First-principles data

Formula; Space group; Case; Method; Result
RuNi2Cu; No. 187; -; HSE06; "density of states within about 0.2 eV of the Fermi level 0.619 states/eV per atom; mean Fermi velocity 5.080 10⁵ m/s"
(010) Ta3W2Mo2 surface; No. 2; 11.9 Å slab; r2SCAN+rVV10; density of states within about 0.2 eV of the Fermi level 0.755 states/eV per atom